- GaN/a-P₂Zr₂O₉ interface: r²SCAN with hybrid band edges (remark: a learned potential made the glass) hole barrier 1.594 eV